First-principles data

[optB88-vdW] YCu2As2 (yttrium copper arsenide) in #164: volume of the conventional unit cell (5 atoms) = 96.20 Å³
[LDA] WS2O in P6/mmm: volume of the conventional unit cell (12 atoms) = 264.5 Å³